Simulation summary

cubic VBe2 (space group Fd-3m) was studied in r2SCAN, where its bulk modulus equals 161 GPa.

CaF2 (space group Fm-3m) was studied in PET-OMAD-S (machine-learned potential), where its bulk modulus equals 83 GPa. Experiment gives CaF2 (Fm-3m) a bulk modulus of 84.1 GPa (fluorite, 298 K, adiabatic, from single-crystal elastic constants, pulse ultrasonic).

L12 LaTl3 (space group Pm-3m) was studied in PET-OMAD-S (machine-learned potential), where its bulk modulus equals 48 GPa.

Within r2SCAN, monoclinic NaF3 (space group C2/m) is found to have a bulk modulus of 28 GPa.

Heusler LuNi2Sn (space group Fm-3m) was studied in PBEsol, where its bulk modulus equals 134 GPa.

Within r2SCAN, orthorhombic Lu3PS3 (space group Pmmm) is found to have a bulk modulus of 75 GPa.

Within r2SCAN+rVV10, trigonal Li2SiTeO6 (space group P-31c) is found to have a bulk modulus of 114 GPa.

Within PBEsol, tetragonal B2NP (space group P-4m2) is found to have a bulk modulus of 232 GPa.